Within r2SCAN, Ba2ScTaS6 (P21/c) is found to have an energy above hull of 19 meV/atom, a cohesive energy of 5.35 eV/atom, a density of 4.80 g/cm³ and a formation energy with spin-orbit coupling of -1.971 eV/atom.